Simulation summary

Q: What does r2SCAN meta-GGA give for CdHg2O6S (space group P-1, no. 2)?
A: The enthalpy of formation is -1.11 eV atom⁻¹.

Q: What does r2SCAN meta-GGA give for Cu3O5Zr (space group P-1, no. 2)?
A: The enthalpy of formation is -1.72 eV atom⁻¹.

Q: What does PET-MAD-S 1.6 (machine-learned potential) give for Na3SbTe4 (space group Cmmm, no. 65) (remark: doubtful: it relaxed to a cell whose proportions differ from the given one's by over 8%)?
A: The enthalpy of formation is -0.61 eV atom⁻¹.

Task: estimate the TPSS result for Cd2MgSSe2 (space group Imm2, no. 44).
Answer: enthalpy of formation -0.87 eV atom⁻¹